Crystal & Symmetry & Method & Plasma frequency ωp [eV] & Square root of the mean-square Fermi velocity [×10⁵ m/s] & Interconnect figure of merit ρλ [×10⁻¹⁶ Ω m²] & ħω_p,min [eV] & Maximum plasma energy ħω_p [eV] & ρ0λ along the best axis [×10⁻¹⁶ Ω m²] \\
\hline
RuNb2Ta & P4/mmm, tetragonal & DFT (r2SCAN) & 5.57 & 6.80 & 11.8 & 4.78 & 5.92 & 10.4 \\
Al6AuBa2Si4 & R-3m, rhombohedral & DFT (r2SCAN) & 2.20 & 5.05 & 55.7 & 1.53 & 2.46 & 45.0 \\
AgMo6S8 & R-3 & DFT (r2SCAN) & 1.72 & 2.03 & 35.9 & 1.60 & 1.94 & 29.7 \\
Zr6VAs2 & P-62m & DFT (r2SCAN) & 1.90 & 1.90 & 28.1 & 1.81 & 1.94 & 26.9 \\
Ag2MgGe & P4/mmm, tetragonal & DFT (r2SCAN) & 7.47 & 11.5 & 10.4 & 7.35 & 7.72 & 9.98 \\
Ga4Zn3PtLa2 & P-4m2, tetragonal & DFT (r2SCAN) & 4.72 & 6.47 & 15.3 & 4.26 & 4.93 & 14.1 \\
Cu2Au4GaSb & R-3m & DFT (r2SCAN) & 5.95 & 8.57 & 12.9 & 5.57 & 6.13 & 12.0 \\
YbZn2P2O8 & P-1, triclinic & DFT (r2SCAN) & 1.18 & 1.27 & 116 & 1.02 & 1.29 & 104 \\
Pd3Au2Ga & Cmmm & DFT (r2SCAN) & 4.98 & 7.99 & 16.9 & 3.77 & 5.79 & 13.6 \\
AuSrBaGe3 & Fmmm, orthorhombic & DFT (r2SCAN) & 1.87 & 5.13 & 77.2 & 1.28 & 2.16 & 56.8 \\
Ga2InCu & Cmcm, orthorhombic & DFT (r2SCAN) & 8.13 & 11.2 & 8.94 & 7.42 & 8.80 & 7.85 \\
PtIr2Mg3YLa2 & Amm2, orthorhombic & DFT (r2SCAN) & 2.71 & 3.54 & 25.4 & 2.25 & 3.32 & 16.8 \\